Simulation summary

With DFT (r2SCAN), we obtain for cubic MoCoGe (No. 216) a unit-cell volume (12 atoms) of 175.6 Å³.

With DFT (r2SCAN), we obtain for monoclinic CaCuAuSn2 (No. 8) a volume of the conventional unit cell of 228.9 Å³ and a number of atoms in the cell of 10.